First-principles data

half-Heusler MgCuBi, (110) facet; r2SCAN; work function 3.96 eV
BaIr$_2$Al$_2$ [P4/nmm], (103) facet; PBE; work function 3.45 eV
BaAu$_2$ [P6/mmm], (20-21) facet; r²SCAN+rVV10; work function 3.22 eV
beta-ThSi$_2$, (11-20) facet; PBE; work function 3.69 eV
Ti$_2$CN [R-3m], (11-20) facet, 9.1 Å thick film; vdW-DF; work function 3.41 eV
BaPd$_2$Si [Cmcm], (010) facet; r2SCAN; work function 3.51 eV
CoFe, (110)-oriented slab, about 10 Å thick, with aluminum in place of the outermost iron; r2SCAN; work function 4.72 eV
WMo2SnTe8 [Pm], sheet, 1 layer; PBE+D3(BJ) (remark: doubtful); work function 4.54 eV